Computed values

At the PBEsol level, orthorhombic Ti3Ni4Ge4 (space group Immm) shows a mean atomic volume of 13.5 Å³/atom.
At the r2SCAN level, monoclinic Zn2TiMoN4 (space group Pc) shows a mean atomic volume of 12.3 Å³/atom.
According to PBEsol, Ba6ZnSnO2 (space group Pmma) has a mean atomic volume of 30.9 Å³/atom.
According to r2SCAN+U+rVV10, monoclinic Mg5FeCl12 (space group C2/m) has a mean atomic volume of 22.0 Å³/atom.
According to r2SCAN, YGaMoO6 (space group P21) has a mean atomic volume of 11.9 Å³/atom.
At the r2SCAN+rVV10 level, monoclinic TlAg2TeBr8 (space group P2/m) shows a mean atomic volume of 30.8 Å³/atom.
At the r2SCAN level, Cu2InScSe3S (space group P1) shows a mean atomic volume of 23.5 Å³/atom.
At the MACE-MPA-0 (machine-learned potential) level, orthorhombic KLaHf2O6 (space group Amm2) (input structure: Amm2 (No. 38)) shows a mean atomic volume of 14.1 Å³/atom.
According to r2SCAN+U, orthorhombic ZnNiVO(PO4)2 (space group Pnma) has a mean atomic volume of 11.3 Å³/atom.
According to PBEsol, tetragonal Ag12NiIn3 (space group P4/mmm) has a mean atomic volume of 17.0 Å³/atom.
According to HISS+SOC, monoclinic Na3Mg2BiO6 (space group C2/m) has a mean atomic volume of 11.3 Å³/atom.
According to r2SCAN, trigonal CsGeSbBr6 (space group P312) has a mean atomic volume of 41.5 Å³/atom.
According to PBEsol, monoclinic Sr2AlTaO6 (space group C2/m) has a mean atomic volume of 11.8 Å³/atom.
At the MS-PBEl level, trigonal Ti6N (space group P-31m) shows a mean atomic volume of 15.5 Å³/atom.
According to PET-MAD-S 1.6+D3(BJ) (machine-learned potential), monoclinic Sc3GaAl2N6 (space group Cm) has a mean atomic volume of 12.0 Å³/atom.
According to rev-vdW-DF2, rhombohedral BiSbAs2 (space group R3m) has a mean atomic volume of 28.2 Å³/atom.
According to r2SCAN, LaZr3 (space group P-6m2) has a mean atomic volume of 25.9 Å³/atom.
According to r2SCAN, monoclinic RbGa(SeO4)2 (space group C2/m) has a mean atomic volume of 15.3 Å³/atom.
At the r2SCAN level, cubic RbBi2 (space group Fd-3m) shows a mean atomic volume of 37.2 Å³/atom.
At the LDA level, tetragonal In2SSe2 (space group I41md) shows a mean atomic volume of 31.9 Å³/atom.
At the r2SCAN level, monoclinic Sr5MgO6 (space group C2/m) shows a mean atomic volume of 15.9 Å³/atom.
At the r2SCAN level, Sb6TeO12 (space group R-3) shows a mean atomic volume of 16.7 Å³/atom.
According to r2SCAN+U, monoclinic Rb2CrO3 (space group C2/c) has a mean atomic volume of 17.0 Å³/atom.
At the r2SCAN level, monoclinic CaHf(PO4)2 (space group C2/m) shows a mean atomic volume of 13.1 Å³/atom.